[r²SCAN] AlNb6Ti8 (R-3): energy above hull = 78 meV/atom, cohesive energy = 5.31 eV/atom, states at Fermi level = 0.93 per eV per atom, unenhanced Sommerfeld coefficient = 32.7 mJ/(mol K²), density = 6.14 g/cm³
[r²SCAN] Ca2NiPtSn4 (Amm2): energy above hull = 19 meV/atom, cohesive energy = 4.06 eV/atom, states at Fermi level = 0.32 per eV per atom, unenhanced Sommerfeld coefficient = 6.08 mJ/(mol K²), density = 7.47 g/cm³, formation energy with spin-orbit coupling = -0.608 eV/atom
[r²SCAN] BaF11Pa2 (Ibam): energy above hull = 24 meV/atom, cohesive energy = 5.88 eV/atom, states at Fermi level = 0.56 per eV per atom, unenhanced Sommerfeld coefficient = 18.5 mJ/(mol K²), density = 4.75 g/cm³, formation energy with spin-orbit coupling = -4.150 eV/atom
[r2SCAN+rVV10] BrI2Zr (Cmcm): energy above hull = 6 meV/atom, cohesive energy = 3.86 eV/atom, states at Fermi level = 0.14 per eV per atom, unenhanced Sommerfeld coefficient = 1.28 mJ/(mol K²), density = 4.91 g/cm³, formation energy with spin-orbit coupling = -1.252 eV/atom
[r²SCAN] V3Ru (Immm): energy above hull = 0.0 meV/atom, cohesive energy = 5.42 eV/atom, states at Fermi level = 0.62 per eV per atom, unenhanced Sommerfeld coefficient = 5.88 mJ/(mol K²), density = 8.01 g/cm³
[r²SCAN] CaPd2Sb2 (I4/mmm): energy above hull = 48 meV/atom, cohesive energy = 3.81 eV/atom, states at Fermi level = 0.35 per eV per atom, unenhanced Sommerfeld coefficient = 4.10 mJ/(mol K²), density = 7.21 g/cm³, formation energy with spin-orbit coupling = -0.725 eV/atom
[r²SCAN] Cu2IrNi3 (Fddd): energy above hull = 58 meV/atom, cohesive energy = 4.76 eV/atom, states at Fermi level = 0.86 per eV per atom, unenhanced Sommerfeld coefficient = 12.18 mJ/(mol K²), density = 11.88 g/cm³, formation energy with spin-orbit coupling = 0.045 eV/atom
[r²SCAN] La2Ni15Au2 (R-3m): energy above hull = 103 meV/atom, cohesive energy = 4.56 eV/atom, states at Fermi level = 1.16 per eV per atom, unenhanced Sommerfeld coefficient = 51.7 mJ/(mol K²), density = 10.08 g/cm³, formation energy with spin-orbit coupling = -0.119 eV/atom
[r²SCAN] MnCoSn4 (I4/m): energy above hull = 136 meV/atom, cohesive energy = 3.43 eV/atom, states at Fermi level = 0.22 per eV per atom, unenhanced Sommerfeld coefficient = 3.06 mJ/(mol K²), density = 8.06 g/cm³, formation energy with spin-orbit coupling = 0.072 eV/atom
[r²SCAN] CaScZn17 (R3m): energy above hull = 19 meV/atom, cohesive energy = 1.84 eV/atom, states at Fermi level = 0.24 per eV per atom, unenhanced Sommerfeld coefficient = 10.8 mJ/(mol K²), density = 6.83 g/cm³
[r²SCAN] V2GaN (P63/mmc): energy above hull = 7 meV/atom, cohesive energy = 5.11 eV/atom, states at Fermi level = 0.68 per eV per atom, unenhanced Sommerfeld coefficient = 6.40 mJ/(mol K²), density = 6.61 g/cm³
[r²SCAN] Ni5Ti6Zn (C2/m): energy above hull = 47 meV/atom, cohesive energy = 4.73 eV/atom, states at Fermi level = 0.74 per eV per atom, unenhanced Sommerfeld coefficient = 21.0 mJ/(mol K²), density = 6.53 g/cm³